Computed values

[DFT-r2SCAN] HfNb2VC4 (I4/mmm): unit cell volume = 176.5 Å³, number of atoms in the cell = 16
[r²SCAN+rVV10] AcIn3 (P63/mmc): unit-cell volume = 230.0 Å³, number of atoms in the cell = 8
[DFT-PBE] RbVCl6 (F-43m): unit cell volume = 1054 Å³, number of formula units Z = 4
[DFT-PBEsol] Ga3In2SbN3As3 (P31m): unit cell volume (12 atoms) = 222.2 Å³